Calculated properties

| Compound | Method | Remark | Result | expt. |
|---|---|---|---|---|
| junction between GaAs$_{1-x}$Sb$_{x}$ (x = 0.6875) and InAs$_{1-x}$Sb$_{x}$ (x = 0.1875), (001) orientation, at the in-plane lattice constant of InAs | HSE06 with spin–orbit coupling | - | electron barrier from the first layer into the second -0.512 eV; hole barrier from the first layer into the second 0.272 eV; computed first layer's gap 0.353 eV; computed second layer's gap 0.112 eV | - |
| junction between In$_{0.25}$Ga$_{0.75}$As$_{0.125}$P$_{0.875}$ and Al$_{x}$Ga$_{1-x}$P (x = 0.3125), (001) orientation, at the in-plane lattice constant of GaAs$_{0.25}$P$_{0.75}$ | HSE06 with spin–orbit coupling | - | electron barrier from the first layer into the second -0.208 eV; hole barrier from the first layer into the second 0.334 eV; computed first layer's gap 2.01 eV; computed second layer's gap 2.14 eV | - |
| junction between Al$_{0.5625}$Ga$_{0.4375}$As$_{0.9375}$Sb$_{0.0625}$ and In$_{x}$Ga$_{1-x}$P (x = 0.75), (110) orientation, at the in-plane lattice constant of GaAs | HSE06 with spin–orbit coupling | - | electron barrier from the first layer into the second -0.317 eV; hole barrier from the first layer into the second 0.167 eV; computed first layer's gap 1.771 eV; computed second layer's gap 1.621 eV | - |
| Ge/In0.125Al0.875P on Ge(110) | HSE06 with spin–orbit coupling | this method failed a lab check: barrier for electrons | electron barrier from the first layer into the second -0.120 eV | - |
| junction between In$_{0.1875}$Al$_{0.375}$Ga$_{0.4375}$As and In$_{0.25}$Ga$_{0.75}$As$_{0.8125}$P$_{0.1875}$, (001) orientation, at the in-plane lattice constant of GaAs | HSE06 with spin–orbit coupling | - | electron barrier from the first layer into the second -0.302 eV; hole barrier from the first layer into the second -0.133 eV; computed first layer's gap 1.60 eV; computed second layer's gap 1.17 eV | - |
| junction between β-(In$_{x}$Ga$_{1-x}$)$_{2}$O$_{3}$ (x = 0.25) and β-Al$_{0.25}$In$_{0.5}$Ga$_{1.25}$O$_{3}$, ($\bar{2}$01) orientation, at the in-plane lattice constant of β-Al$_{0.25}$In$_{0.5}$Ga$_{1.25}$O$_{3}$ | a dielectric-dependent hybrid with spin–orbit coupling | - | electron barrier from the first layer into the second 0.142 eV; computed first layer's gap 4.463 eV; computed second layer's gap 4.548 eV | - |
| junction between Zn$_{x}$Mg$_{1-x}$Se (x = 0.8125) and Zn$_{0.25}$Mg$_{0.75}$S$_{0.9375}$Te$_{0.0625}$, (001) orientation, at the in-plane lattice constant of ZnSe | HSE06 with spin–orbit coupling | - | electron barrier from the first layer into the second 0.351 eV; hole barrier from the first layer into the second 0.558 eV; computed first layer's gap 2.490 eV; computed second layer's gap 3.399 eV | - |
| junction between Ge and Si, (001) orientation, at the in-plane lattice constant of Ge | HSE06 with spin–orbit coupling | - | electron barrier from the first layer into the second -0.769 eV; hole barrier from the first layer into the second 0.522 eV; computed first layer's gap 0.716 eV; computed second layer's gap 0.469 eV | the interface of Si with Ge: conduction band offset = 0.12 eV (Si's edge is the higher, 298 K, n-n heterojunction, Ge grown on cleaved Si, capacitance-voltage), valence band offset = 0.2 eV (Ge's edge is the higher, (111) face, probably less accurate; Ge vacuum-deposited on cleaved Si(111) 2x1, UPS) |
| junction between In$_{x}$Al$_{1-x}$As (x = 0.875) and In$_{x}$Al$_{1-x}$As (x = 0.75), (001) orientation, at the in-plane lattice constant of In$_{0.75}$Al$_{0.25}$As | HSE06 with spin–orbit coupling | - | electron barrier from the first layer into the second 0.165 eV; hole barrier from the first layer into the second 0.105 eV; computed first layer's gap 0.581 eV; computed second layer's gap 0.851 eV | - |
| junction between LaAl$_{x}$Sc$_{1-x}$O$_{3}$ (x = 0.75) and LaGaO$_{3}$, (001) orientation, at the in-plane lattice constant of LaGaO$_{3}$ | a dielectric-dependent hybrid with spin–orbit coupling | this method failed a lab check: barrier for electrons | electron barrier from the first layer into the second -0.360 eV | - |
| junction between ZnTe and CdS$_{1-x}$Te$_{x}$ (x = 0.3125), (001) orientation, at the in-plane lattice constant of ZnTe | HSE06 with spin–orbit coupling | - | electron barrier from the first layer into the second -1.196 eV; hole barrier from the first layer into the second 0.511 eV; computed first layer's gap 1.989 eV; computed second layer's gap 1.304 eV | - |
| junction between In$_{0.4375}$Al$_{0.25}$Ga$_{0.3125}$As$_{0.4375}$Sb$_{0.5625}$ and GaSb, (001) orientation, at the in-plane lattice constant of GaSb | HSE06 with spin–orbit coupling | - | electron barrier from the first layer into the second 0.242 eV; hole barrier from the first layer into the second -0.314 eV; computed first layer's gap 0.661 eV; computed second layer's gap 0.589 eV | - |
| junction between β-(Al$_{x}$Ga$_{1-x}$)$_{2}$O$_{3}$ (x = 0.75) and β-AlGaO$_{3}$, (001) orientation, at the in-plane lattice constant of β-Al$_{1.5}$Ga$_{0.5}$O$_{3}$ | a dielectric-dependent hybrid with spin–orbit coupling | - | electron barrier from the first layer into the second -0.403 eV; computed first layer's gap 7.041 eV; computed second layer's gap 6.473 eV | - |
| junction between In$_{x}$Al$_{1-x}$As (x = 0.6875) and Al$_{0.6875}$Ga$_{0.3125}$As$_{0.3125}$Sb$_{0.6875}$, (001) orientation, at the in-plane lattice constant of InP | HSE06 with spin–orbit coupling | - | electron barrier from the first layer into the second 0.716 eV; hole barrier from the first layer into the second -0.424 eV; computed first layer's gap 1.003 eV; computed second layer's gap 1.295 eV | - |
| junction between Si and Si$_{1-x}$Ge$_{x}$ (x = 0.46875), (001) orientation, at the in-plane lattice constant of Si$_{0.28125}$Ge$_{0.71875}$ | HSE06 with spin–orbit coupling | - | electron barrier from the first layer into the second 0.407 eV; hole barrier from the first layer into the second -0.226 eV; computed first layer's gap 0.648 eV; computed second layer's gap 0.830 eV | - |
| junction between InAs$_{1-x}$Sb$_{x}$ (x = 0.8125) and In$_{x}$Ga$_{1-x}$Sb (x = 0.9375), (001) orientation, at the in-plane lattice constant of In$_{0.8125}$Al$_{0.1875}$Sb | HSE06 with spin–orbit coupling | a layer has next to no gap | electron barrier from the first layer into the second 0.198 eV; hole barrier from the first layer into the second -0.086 eV; computed first layer's gap -0.038 eV; computed second layer's gap 0.074 eV | - |
| GaAs0.875P0.125/Al0.25Ga0.75As on GaAs(001) | HSE06 with spin–orbit coupling | - | electron barrier from the first layer into the second 0.111 eV; hole barrier from the first layer into the second 0.112 eV; computed first layer's gap 1.40 eV; computed second layer's gap 1.62 eV | - |
| junction between Cd$_{0.3125}$Mg$_{0.6875}$S$_{0.25}$Se$_{0.75}$ and Hg$_{0.0625}$Mg$_{0.9375}$S$_{0.6875}$Se$_{0.3125}$, (001) orientation, at the in-plane lattice constant of ZnSe$_{0.6875}$Te$_{0.3125}$ | HSE06 with spin–orbit coupling | - | electron barrier from the first layer into the second 0.213 eV; hole barrier from the first layer into the second 0.458 eV; computed first layer's gap 2.794 eV; computed second layer's gap 3.465 eV | - |
| junction between In$_{0.0625}$Al$_{0.9375}$As$_{0.3125}$P$_{0.6875}$ and GaAs, (001) orientation, at the in-plane lattice constant of GaAs | HSE06 with spin–orbit coupling | - | electron barrier from the first layer into the second 0.165 eV; hole barrier from the first layer into the second -0.776 eV; computed first layer's gap 1.915 eV; computed second layer's gap 1.304 eV | - |
| junction between AlSb and In$_{0.5}$Ga$_{0.5}$As$_{0.5}$Sb$_{0.5}$, (001) orientation, at the in-plane lattice constant of InAs | HSE06 with spin–orbit coupling | - | electron barrier from the first layer into the second -0.903 eV; hole barrier from the first layer into the second -0.154 eV; computed first layer's gap 1.419 eV; computed second layer's gap 0.362 eV | - |
| junction between β-(Al$_{x}$Ga$_{1-x}$)$_{2}$O$_{3}$ (x = 0.625) and β-Al$_{1.25}$In$_{0.25}$Ga$_{0.5}$O$_{3}$, (010) orientation, at the in-plane lattice constant of β-Ga$_{2}$O$_{3}$ | a dielectric-dependent hybrid with spin–orbit coupling | - | electron barrier from the first layer into the second -0.520 eV; computed first layer's gap 6.367 eV; computed second layer's gap 5.919 eV | - |
| junction between Zn$_{0.5625}$Cd$_{0.4375}$S$_{0.75}$Te$_{0.25}$ and Ge, (110) orientation, at the in-plane lattice constant of GaAs | HSE06 with spin–orbit coupling | this method failed a lab check: barrier for electrons | electron barrier from the first layer into the second 0.167 eV | - |
| junction between β-(Al$_{x}$Ga$_{1-x}$)$_{2}$O$_{3}$ (x = 0.625) and β-Al$_{0.5}$In$_{0.25}$Ga$_{1.25}$O$_{3}$, (010) orientation, at the in-plane lattice constant of β-Ga$_{2}$O$_{3}$ | a dielectric-dependent hybrid with spin–orbit coupling | - | electron barrier from the first layer into the second -1.04 eV; computed first layer's gap 6.37 eV; computed second layer's gap 5.17 eV | - |
| junction between In$_{x}$Al$_{1-x}$P (x = 0.5) and GaAs$_{1-x}$P$_{x}$ (x = 0.0625), (001) orientation, at the in-plane lattice constant of GaAs | HSE06 with spin–orbit coupling | - | electron barrier from the first layer into the second -0.105 eV; hole barrier from the first layer into the second -0.740 eV; computed first layer's gap 2.199 eV; computed second layer's gap 1.354 eV | - |